First-principles data

intermetallic CaRh2 [Fd-3m, No. 227] / DFT-r2SCAN / Rh 4d orbital occupancy per atom 8.5 / centroid of the occupied Rh 4d PDOS (EF = 0) -2.16 eV
TiNiRhAl [F-43m] / DFT-r2SCAN / Al 3p orbital occupancy per atom 2.5 / Al 3p-band center vs. VBM (occupied states) -3.66 eV
intermetallic Mg2RhIn [I-4m2, No. 119] / DFT-r2SCAN / Rh 4d orbital occupancy per atom 8.8 / centroid of the occupied Rh 4d PDOS (EF = 0) -2.07 eV / In 5s orbital occupancy per atom 1.4 / centroid of the occupied In 5s PDOS (EF = 0) -6.32 eV / In 5p orbital occupancy per atom 3.1 / centroid of the occupied In 5p PDOS (EF = 0) -2.94 eV
intermetallic CaPdPt2 [R-3m, No. 166] / DFT-r2SCAN / Pd 4d orbital occupancy per atom 9.4 / centroid of the occupied Pd 4d PDOS (EF = 0) -2.80 eV / Pt 5d orbital occupancy per atom 9.1 / centroid of the occupied Pt 5d PDOS (EF = 0) -3.23 eV
Sc5HfNi6 [Immm] / DFT-r2SCAN / Sc 3d orbital occupancy per atom 1.9 / centroid of the occupied Sc 3d PDOS (EF = 0) -2.25 eV / Hf 5d orbital occupancy per atom 3.3 / centroid of the occupied Hf 5d PDOS (EF = 0) -2.70 eV / Ni 3d orbital occupancy per atom 8.9 / centroid of the occupied Ni 3d PDOS (EF = 0) -2.18 eV
NiSbBO5 [C2/c, No. 15] / r2SCAN+U / B 2p orbital occupancy per atom 1.0 / B 2p-band center vs. VBM (occupied states) -5.40 eV / O 2p orbital occupancy per atom 5.0 / O 2p-band center vs. VBM (occupied states) -3.09 eV
Eu2OsH6 [Fm-3m] / DFT-r2SCAN / Eu 5d orbital occupancy per atom 1.3 / Eu 5d-band center vs. VBM (occupied states) -4.92 eV / Eu 4f orbital occupancy per atom 6.9 / Eu 4f-band center vs. VBM (occupied states) -0.15 eV / Os 5d orbital occupancy per atom 7.2 / Os 5d-band center vs. VBM (occupied states) -3.54 eV
KNa2Sn2I7 [Imm2] / r2SCAN+rVV10 / K 3p orbital occupancy per atom 6.0 / K 3p-band center vs. VBM (occupied states) -14.63 eV / Sn 5s orbital occupancy per atom 1.9 / Sn 5s-band center vs. VBM (occupied states) -6.12 eV / Sn 5p orbital occupancy per atom 1.8 / I 5p orbital occupancy per atom 5.4
Ga2AlSn [R-3m] / DFT-r2SCAN / Sn 5s orbital occupancy per atom 1.4 / centroid of the occupied Sn 5s PDOS (EF = 0) -7.01 eV / Sn 5p orbital occupancy per atom 2.4 / centroid of the occupied Sn 5p PDOS (EF = 0) -3.72 eV
intermetallic NbV2In [P4/mmm, No. 123] / DFT-r2SCAN / Nb 4d orbital occupancy per atom 4.4 / centroid of the occupied Nb 4d PDOS (EF = 0) -2.39 eV / V 3d orbital occupancy per atom 3.8 / centroid of the occupied V 3d PDOS (EF = 0) -1.90 eV / In 5s orbital occupancy per atom 1.1 / centroid of the occupied In 5s PDOS (EF = 0) -6.35 eV
C26H46O4 [P-1] / r2SCAN+rVV10 / C 2p orbital occupancy per atom 2.9 / C 2p-band center vs. VBM (occupied states) -5.24 eV / H 1s orbital occupancy per atom 0.7 / H 1s-band center vs. VBM (occupied states) -5.41 eV / O 2p orbital occupancy per atom 4.3 / O 2p-band center vs. VBM (occupied states) -4.61 eV
Ni5GeSe2 [I4/mmm, No. 139] / r2SCAN+rVV10 / Ni 3d orbital occupancy per atom 8.8 / centroid of the occupied Ni 3d PDOS (EF = 0) -2.32 eV / Ge 4s orbital occupancy per atom 1.5 / centroid of the occupied Ge 4s PDOS (EF = 0) -10.29 eV / Ge 4p orbital occupancy per atom 3.1 / centroid of the occupied Ge 4p PDOS (EF = 0) -5.17 eV
Sc2In [P-62m] / DFT-r2SCAN / Sc 3d orbital occupancy per atom 1.8 / centroid of the occupied Sc 3d PDOS (EF = 0) -1.16 eV / In 5s orbital occupancy per atom 1.3 / centroid of the occupied In 5s PDOS (EF = 0) -5.86 eV / In 5p orbital occupancy per atom 2.8 / centroid of the occupied In 5p PDOS (EF = 0) -1.96 eV
MoPt2Ge2Si [Pmc21] / DFT-r2SCAN / Ge 4p orbital occupancy per atom 2.7 / centroid of the occupied Ge 4p PDOS (EF = 0) -4.46 eV / Si 3p orbital occupancy per atom 2.6 / centroid of the occupied Si 3p PDOS (EF = 0) -4.42 eV
Ca2NiH4 (calcium nickel hydride) [C2/c, No. 15] / DFT-r2SCAN / Ni 3d orbital occupancy per atom 9.1 / Ni 3d-band center vs. VBM (occupied states) -1.12 eV / H 1s orbital occupancy per atom 1.5 / H 1s-band center vs. VBM (occupied states) -4.36 eV
NaCuHfSeS2 [Cmcm] / DFT-r2SCAN / Cu 3d orbital occupancy per atom 9.7 / Cu 3d-band center vs. VBM (occupied states) -2.75 eV / Hf 5d orbital occupancy per atom 2.7 / Se 4p orbital occupancy per atom 4.8 / Se 4p-band center vs. VBM (occupied states) -3.51 eV / S 3p orbital occupancy per atom 4.8
Pt2Ga2O7 (platinum gallium oxide) [Fd-3m, No. 227] / DFT-r2SCAN / Pt 5d orbital occupancy per atom 7.6 / Pt 5d-band center vs. VBM (occupied states) -3.31 eV / Ga 4s orbital occupancy per atom 0.7 / Ga 4s-band center vs. VBM (occupied states) -5.34 eV / Ga 4p orbital occupancy per atom 0.7 / Ga 4p-band center vs. VBM (occupied states) -3.60 eV
Si2Te2I [P-1, No. 2] / r2SCAN+rVV10 / Si 3p orbital occupancy per atom 2.6 / Te 5s orbital occupancy per atom 1.8 / Te 5s-band center vs. VBM (occupied states) -10.77 eV / Te 5p orbital occupancy per atom 4.2 / Te 5p-band center vs. VBM (occupied states) -2.34 eV / I 5p orbital occupancy per atom 5.2
Y2AuGe (yttrium gold germanide) [P2_1/m, No. 11] / DFT-r2SCAN / Ge 4p orbital occupancy per atom 3.4 / centroid of the occupied Ge 4p PDOS (EF = 0) -2.29 eV
Sc9Al3O2 (scandium aluminum oxide) [P-3m1, No. 164] / DFT-r2SCAN / Sc 3d orbital occupancy per atom 1.8 / centroid of the occupied Sc 3d PDOS (EF = 0) -1.63 eV / Al 3p orbital occupancy per atom 2.8 / centroid of the occupied Al 3p PDOS (EF = 0) -2.06 eV / O 2p orbital occupancy per atom 4.9 / centroid of the occupied O 2p PDOS (EF = 0) -6.98 eV
In8Ga2Sn [C2/m] / DFT-r2SCAN / In 5s orbital occupancy per atom 1.3 / centroid of the occupied In 5s PDOS (EF = 0) -4.60 eV / In 5p orbital occupancy per atom 1.7 / centroid of the occupied In 5p PDOS (EF = 0) -3.71 eV / Ga 4s orbital occupancy per atom 1.3 / centroid of the occupied Ga 4s PDOS (EF = 0) -5.50 eV
La3RuAl3Ge2 [P-62m] / DFT-r2SCAN / Al 3p orbital occupancy per atom 2.0 / centroid of the occupied Al 3p PDOS (EF = 0) -2.88 eV / Ge 4s orbital occupancy per atom 1.3 / centroid of the occupied Ge 4s PDOS (EF = 0) -8.31 eV / Ge 4p orbital occupancy per atom 2.9 / centroid of the occupied Ge 4p PDOS (EF = 0) -2.16 eV
intermetallic Ca2Pd3Sn5 [Cmc2_1, No. 36] / DFT-r2SCAN / Pd 4d orbital occupancy per atom 9.4 / centroid of the occupied Pd 4d PDOS (EF = 0) -3.49 eV / Sn 5s orbital occupancy per atom 1.5 / centroid of the occupied Sn 5s PDOS (EF = 0) -7.35 eV / Sn 5p orbital occupancy per atom 2.8 / centroid of the occupied Sn 5p PDOS (EF = 0) -2.96 eV
ordered Mn3Ge0.5Si0.5 [P4/mmm, No. 123] / DFT-r2SCAN / Si 3p orbital occupancy per atom 3.3 / centroid of the occupied Si 3p PDOS (EF = 0) -4.13 eV